{"compound": "Cu4FePd4", "space_group": "I4/mmm", "method": "r2SCAN", "Drude plasma frequency [eV]": 5.71, "√⟨v_F²⟩ [×10⁵ m/s]": 6.75, "electrical resistivity times electron MFP [×10⁻¹⁶ Ω m²]": 11.9, "smallest principal plasma frequency [eV]": 5.67, "maximum plasma frequency [eV]": 5.77, "ρ × λ (best axis) [×10⁻¹⁶ Ω m²]": 10.8}
{"compound": "β-sodium tetrahydroborate", "space_group": "P4_2/nmc", "system": "H vacancy (V_H)", "method": "r2SCAN with HSE06 band edges", "emission bandwidth at room temperature for hole capture by a center of charge 0 [eV]": 0.89}
{"compound": "Zr0.875Ti0.125O2", "space_group": "P2_1/c", "system": "random substitutional alloy", "method": "HSE06", "theoretical band gap with SOC [eV]": 4.45}
{"compound": "AlCr4MnS8", "space_group": "F-43m", "system": "for T = 600 K", "method": "r2SCAN", "remark": "metallic, and in good metals electrons carry most of the heat; the lattice part leaves out scattering by electrons, so may be too high", "lattice thermal conductivity (kL) [W m-1 K-1]": 4.6, "phonon thermal conductivity of the isotopically pure crystal [W m-1 K-1]": 4.6, "phonon thermal conductivity for a grain size of 100 nm [W m-1 K-1]": 2.9, "lattice heat diffusivity [mm²/s]": 2.1, "volumetric specific heat at constant volume [MJ/(m³ K)]": 2.21, "heat-capacity-weighted mean anharmonic linewidth relative to frequency (%)": 2.0}
{"compound": "AgBaGaSn2", "space_group": "I-4m2", "method": "r2SCAN", "ratio of absorption cross-section to particle volume for a small sphere suspended in water at wavelengths of 400 to 700 nm [μm²/μm³]": 14, "ratio of absorption cross-section to particle volume for a small sphere suspended in water at wavelengths of 700 to 1350 nm [μm²/μm³]": 5.7}
{"compound": "scandium nitride (100) [Fm-3m]/nickel fluoride (110) [P4_2/mnm]", "method": "r2SCAN+rVV10", "interface separation energy [J/m2]": 0.85, "shortest interatomic distance across the interface [Å]": 2.18, "interfacial dipole shift [eV]": -1.43}
{"compound": "B6BaLi3NaO12", "space_group": "R-3", "system": "(0001)-oriented surface, terminated by Ba over 3 O", "method": "r2SCAN", "surface energy per unit area [J/m2]": 0.61}
{"compound": "AgGaSiSe4", "space_group": "I-4", "system": "at 300 K", "method": "r2SCAN+rVV10", "lattice thermal conductivity κL of an individual 100 nm crystallite along the a axis [W m-1 K-1]": 1.3, "lattice contribution to the thermal conductivity along b within one grain of size 100 nm [W m-1 K-1]": 1.3, "lattice contribution to the thermal conductivity along c within one grain of size 100 nm [W m-1 K-1]": 1.4}
{"compound": "Cl6Cs2IrK", "space_group": "Fm-3m", "method": "r2SCAN + SOC", "VB spin splitting [meV]": 0.00, "VB spin-splitting coefficient α [eV Å]": 0.00, "conduction-band spin splitting [meV]": 0.00, "spin-splitting coefficient α for conduction electrons [eV Å]": 0.00}
{"compound": "(C8H12N2)(C2H2O4)", "space_group": "P-1", "method": "r2SCAN+rVV10", "mean Bader charge on carbon atoms [e]": 0.56, "mean Bader charge on hydrogen atoms [e]": 0.14, "mean Bader charge on oxygen atoms [e]": -1.23, "mean Bader charge on nitrogen atoms [e]": -1.32}
{"compound": "tungsten(111) [Im-3m]/discandium carbide (0001) [P-3m1]", "method": "r2SCAN+rVV10", "shortest interatomic distance across the interface [Å]": 2.36, "Φ(W) − Φ(Sc2C) [eV]": 0.0707}
{"compound": "CaSr2Zn", "space_group": "P4mm", "method": "r2SCAN", "Ca–Zn nearest-neighbor distance [Å]": 3.21, "Sr–Zn nearest-neighbor distance [Å]": 3.40}
{"compound": "AgMg3Y3Zn2", "space_group": "P-62m", "method": "r2SCAN", "average Bader volume of Y [Å³]": 18.9, "average Bader volume of Mg [Å³]": 9.5, "average Bader volume of Ag [Å³]": 44.5, "average Bader volume of Zn [Å³]": 38.4}
{"compound": "AlGaSe5Sr2", "space_group": "Cmc2_1", "system": "Fe on the Ga site (Fe_Ga)", "method": "r2SCAN+rVV10 with HSE06 band edges", "unpaired-spin count for q = 0": 5, "unpaired-spin count for q = -1": 4}
{"compound": "B2FO4Sb", "space_group": "P3_2", "system": "(11-20)-oriented surface, terminated by F over a half-occupied layer of O, B, BO, Sb, OF, SbB (out of SbB2), O, O, O (out of OF) and 2 O, from the bulk band edges", "method": "HSE06", "valence band maximum below the vacuum level [eV]": 8.15}
{"compound": "CaYMg2Au4", "space_group": "R-3m", "method": "r2SCAN", "spectral reflectance R(λ) at 450 nm [%]": 58, "spectral reflectance R(λ) at 550 nm [%]": 74, "spectral reflectance R(λ) at 633 nm [%]": 81, "spectral reflectance R(λ) at 650 nm [%]": 82}
{"compound": "As2O7Tl4", "space_group": "P-3m1", "method": "r2SCAN", "mean Bader charge on thallium atoms [e]": 0.77, "mean Bader charge on arsenic atoms [e]": 2.79, "mean Bader charge on oxygen atoms [e]": -1.24}
{"compound": "brookite (titania)", "method": "r2SCAN", "average linear coefficient of thermal expansion (CTE) at 1000 K [ppm/°C]": 7.9, "average linear coefficient of thermal expansion (CTE) at 1300 K [ppm/°C]": 8.0}
{"compound": "Zn7NiHf8F48", "space_group": "R-3", "method": "PBE0", "remark": "the magnetic order is undecided", "largest atom-resolved magnetic moment [Bohr magnetons]": 1.79, "μ_0M_s [T]": 0.02}
{"compound": "Al2BiAs", "space_group": "I-42d", "system": "electrons", "method": "HSE06 + SOC", "maximum power factor divided by relaxation time at room temperature [×10¹⁰ W/(m K² s)]": 12, "maximum power factor divided by relaxation time at 600 K [×10¹⁰ W/(m K² s)]": 43, "maximum power factor divided by relaxation time at 900 K [×10¹⁰ W/(m K² s)]": 84}
{"compound": "InPo2Y", "space_group": "R-3m", "method": "HSE06", "theoretical smallest direct band-gap energy Eg,dir [eV]": 0.77, "theoretical band gap with SOC [eV]": 0.00}
{"compound": "HgTe3Zn2", "space_group": "Cc", "system": "Te antisite on the Hg site (Te_Hg)", "method": "DD-RSH-CAM", "ε(2−/−) − Ev [eV]": 1.34, "Ec − ε(2−/−) [eV]": 0.44}
{"compound": "AlGaHgTe4", "space_group": "I-4", "method": "r2SCAN+rVV10", "mean Bader charge on mercury atoms [e]": 0.15, "mean Bader charge on gallium atoms [e]": 0.70, "mean Bader charge on aluminum atoms [e]": 1.98, "mean Bader charge on tellurium atoms [e]": -0.71}
{"compound": "BiCs5Mo4O16", "space_group": "C2/c", "system": "N on the O site (N_O), 8f (0.19, 0.37, 0.26), growth conditions giving the lowest defect formation energy", "method": "r2SCAN with HSE06 band edges", "midgap formation energy [eV]": 2.68}